{"compound": "Sc8Sn2SeS5", "space_group": "Immm", "method": "HISS", "conventional cell volume [Å³]": 633.5, "number of formula units Z": 2}
{"compound": "Ni2Pd", "space_group": "#71", "method": "PBEsol", "conventional cell volume (Z = 2) [Å³]": 71.36, "volume per atom [Å³]": 11.89}
{"compound": "Lu3MgO", "space_group": "#221", "method": "HISS", "conventional cell volume [Å³]": 105.0, "number of formula units Z": 1}
{"compound": "FePb2", "space_group": "#69", "method": "PBEsol", "conventional cell volume [Å³]": 506.3, "number of formula units Z": 8}
{"compound": "In2RaTe4", "space_group": "#97", "method": "r2SCAN+rVV10", "conventional cell volume [Å³]": 544.5, "number of atoms in the cell": 14}
{"compound": "AgPd4Pt4Zn", "space_group": "#12", "method": "GAM", "conventional cell volume [Å³]": 320.0, "number of formula units Z": 2, "volume per atom [Å³]": 16.00}
{"compound": "La7Mg", "space_group": "#225", "method": "r²SCAN", "conventional cell volume [Å³]": 1120, "number of formula units Z": 4}
{"compound": "CaCu2Se2", "space_group": "C2/m", "method": "r²SCAN", "conventional cell volume [Å³]": 195.1, "number of atoms in the cell": 10}
{"compound": "FeN6Ta3", "space_group": "#8", "method": "r²SCAN", "conventional cell volume [Å³]": 1722, "number of atoms in the cell": 140}
{"compound": "CoMn2NaS4", "space_group": "#31", "method": "r²SCAN", "conventional cell volume [Å³]": 345.1, "number of formula units Z": 2}
{"compound": "Co5MgTi4", "space_group": "#123", "method": "r2SCAN+rVV10", "conventional cell volume (10 atoms) [Å³]": 133.1}
{"compound": "CoCrF6Na", "space_group": "#102", "method": "PBE+U", "conventional cell volume (Z = 2) [Å³]": 227.3}
{"compound": "NaPSn", "space_group": "#186", "method": "r2SCAN+rVV10", "conventional cell volume (Z = 2) [Å³]": 150.9, "volume per atom [Å³]": 25.15}
{"compound": "Cu2CdGeS4 (copper cadmium germanium sulfide)", "space_group": "#39", "method": "PBEsol", "conventional cell volume [Å³]": 622.0, "number of formula units Z": 4}
{"compound": "RhAgIr6", "space_group": "P4/mmm", "method": "r2SCAN-L", "conventional cell volume [Å³]": 118.4, "number of formula units Z": 1, "volume per atom [Å³]": 14.80}
{"compound": "La4PdRh", "space_group": "#124", "method": "r²SCAN", "conventional cell volume (12 atoms) [Å³]": 345.8}
{"compound": "BeH2 (beryllium hydride)", "space_group": "#122", "method": "r²SCAN", "conventional cell volume [Å³]": 96.96, "number of formula units Z": 4}
{"compound": "Ba2BrClCuO2", "space_group": "#42", "method": "PBEsol", "remark": "doubtful: it relaxed to a cell whose proportions differ from the given one's by over 8%", "conventional cell volume (Z = 4) [Å³]": 568.4, "volume per atom [Å³]": 20.30}
{"compound": "AgAsSe2", "space_group": "#156", "method": "PBEsol", "conventional cell volume (4 atoms) [Å³]": 104.4}
{"compound": "(SCl2)(POCl3)", "space_group": "P-1", "method": "r2SCAN+D4", "conventional cell volume (Z = 2) [Å³]": 412.3, "volume per atom [Å³]": 25.77}
{"compound": "CSe2Te3Y6", "space_group": "#12", "method": "r2SCAN+rVV10", "conventional cell volume [Å³]": 600.0, "number of formula units Z": 2}
{"compound": "BiCsSe2", "space_group": "#160", "method": "LDA", "conventional cell volume (hexagonal axes, Z = 3) [Å³]": 385.7, "volume per atom [Å³]": 32.14}
{"compound": "Mo3TaTi2", "space_group": "#99", "method": "HSE06", "conventional cell volume (Z = 1) [Å³]": 96.56, "volume per atom [Å³]": 16.09}
{"compound": "CaRb2S2Se2Zn2", "space_group": "#8", "method": "LDA", "conventional cell volume (Z = 2) [Å³]": 445.5, "volume per atom [Å³]": 24.75}
{"compound": "Cl6CoRbRh", "space_group": "#5", "method": "r2SCAN+U+rVV10", "conventional cell volume [Å³]": 485.6, "number of formula units Z": 2}
{"compound": "Sr2AgSn", "space_group": "P21/m", "method": "r²SCAN", "conventional cell volume [Å³]": 269.0, "number of atoms in the cell": 8, "volume per atom [Å³]": 33.63}
{"compound": "H2HfTe", "space_group": "#160", "method": "HSE06", "conventional cell volume (hexagonal axes, Z = 3) [Å³]": 162.6, "volume per atom [Å³]": 13.55}
{"compound": "SSeZn2", "space_group": "#186", "method": "Stillinger-Weber (force field)", "conventional cell volume [Å³]": 171.4, "number of formula units Z": 2, "volume per atom [Å³]": 21.42}
{"compound": "Ag8Nb3O13Sr3Ti", "space_group": "#2", "method": "r2SCAN+rVV10", "conventional cell volume [Å³]": 808.6, "number of atoms in the cell": 56}
{"compound": "MgPd8", "space_group": "#139", "method": "r²SCAN", "conventional cell volume [Å³]": 269.8, "number of formula units Z": 2, "volume per atom [Å³]": 14.99}
{"compound": "GeLu2O7Si", "space_group": "#8", "method": "PBEsol", "conventional cell volume (Z = 2) [Å³]": 287.3}
{"compound": "S8Se2TaW4", "space_group": "#8", "method": "r2SCAN+D3(BJ)", "conventional cell volume [Å³]": 560.9, "number of atoms in the cell": 30, "volume per atom [Å³]": 18.70}